Calculated properties

crystal & symmetry & system & functional & remark & result & experiment \\
\hline
PbCu4(SeO3)4Br2 & C2/c & - & r2SCAN & - & volume 16.3 Å³ per atom & - \\
norrishite (KLiMn2Si4O12) & - & - & r2SCAN+U & - & highest phonon frequency 1123 cm-1; mean phonon frequency 475 cm-1; Debye temperature of the mean phonon frequency 911 K; widest phonon gap 144 cm-1; zero point energy 88.4 meV/atom; isochoric specific heat at 298 K 0.718 J/(g K) & - \\
orthorhombic LaNi & Cmcm, no. 63 & - & r2SCAN & - & theoretical band gap 0.00 eV & band gap 0 eV (a metal, no gap) \\
tetragonal Rb2MoIBr5 & I4mm, no. 107 & - & r2SCAN+U+rVV10 & - & energy above hull 65 meV/atom; density 4.36 g/cm³; formation energy with spin-orbit coupling -1.248 eV/atom & - \\
t-CPPD (Ca2P2O7·2H2O) & - & - & r2SCAN + spin-orbit coupling & - & valence spin splitting 0.00 meV; valence spin splitting coefficient α 0.00 eV Å; conduction spin splitting 0.00 meV; conduction spin splitting coefficient α 0.00 eV Å & - \\
orthorhombic Pt5Ga & Cmmm, no. 65 & - & r2SCAN & - & volume 15.1 Å³ per atom & - \\
(010)-oriented orthorhombic Sr4Zn3Al surface & Pmm2, no. 25 & Sr2ZnAl termination above Sr2Zn2 & r2SCAN & - & work function 3.08 eV & - \\
monoclinic ZnFe2Cl8 & C2/m, no. 12 & - & r2SCAN+U+rVV10 & - & volume 22.4 Å³ per atom & - \\
2H-WS2 & P63/mmc, no. 194 & W-site vanadium & HSE06 & - & transition level above valence band (0/-1) 0.23 eV; transition level below conduction band (0/-1) 1.35 eV & - \\
cubic Ba2ZrTiO6 & Fm-3m, no. 225 & Ti-site Sb, 1-in-4 replacement & PBEsol+DMFT & - & largest lasting moment of a d shell in the paramagnet 0.230 μB; largest instantaneous moment of a d shell 1.198 μB & - \\
corundum-type Mg4Ta2O9 & - & structure relaxed at the r²SCAN level & DD-r2SCANH with spin-orbit coupling & - & theoretical least direct gap 7.29 eV & - \\
trigonal BiPdTeO6 & P-31c, no. 163 & - & r2SCAN and HSE06 & - & strongest infrared line 446 cm-1; strongest infrared line's intensity 3097 km/mol; total infrared intensity 8085 km/mol; highest polar longitudinal frequency 658 cm-1 & - \\
Cmc21 Bi2GeO5(100) on P63mc MgTe(11-20) & - & - & r2SCAN+rVV10 & - & work of separation 1.18 J/m²; shortest distance across 2.01 Å; interface dipole -1.71 eV & - \\
a-TiO2-La2O3-Nb2O5-Al2O3 (14.6 mol% La2O3, 7 mol% Nb2O5 and 5.7 mol% Al2O3, balance TiO2) & - & - & r2SCAN with HSE06's shift & a learned potential made the glass & theoretical Tauc gap 4.26 eV; refractive index at 633 nm 2.202 & - \\
orthorhombic FeAl6(100)/SiC(110) [F-43m] stack & - & - & r2SCAN+rVV10 & - & shortest distance across 2.01 Å; interface dipole -0.95 eV & - \\
hexagonal Mg3AgGa2Al3 & P-62m, no. 189 & - & r2SCAN & - & volume 18.3 Å³ per atom & - \\